Simulation summary

A Ti–O defect pair (Ti_{Hf}–O_{i}) in HfO2 (space group Pca21) was studied in r²SCAN (remark: the host may rearrange around O_i(+2)), where its Eb (Ti_{Hf}[0] + O_{i}[2+] → (Ti_{Hf}–O_{i})[2+], positive means attraction) equals 0.58 eV.
Within HSE, N on O's site next to interstitial H in β-Ga2O3 (space group C2/m) is found to have an Eb (Fermi energy at mid-gap, positive means attraction) of 1.15 eV, an Eb (Fermi energy at the conduction band edge, positive means attraction) of 1.53 eV and an Eb (neutral defects, positive means attraction) of 3.24 eV.
F on O's site next to Ge on La's site in hexagonal La2O3 (space group P-3m1) was studied in HSE (remark: the host may rearrange around F_O–Ge_La(-2)), where its Eb (F_{O}[+] + Ge_{La}[3-] → (F_{O}–Ge_{La})[2-], positive means attraction) equals 0.58 eV.
Within r²SCAN, an O–vacancy defect pair (O_{F}–Vac_{Ca}) in fluorite CaF2 (remark: O_F–v_Ca can rearrange into a lower defect) is found to have an Eb (O_{F}[0] + Vac_{Ca}[2-] → (O_{F}–Vac_{Ca})[2-], positive means attraction) of 0.23 eV.